Calculated properties

compound, symmetry, functional, unit cell volume [Å³], number of atoms in the cell
KBaHgAs, F-43m, r2SCAN+rVV10, 501.6, 16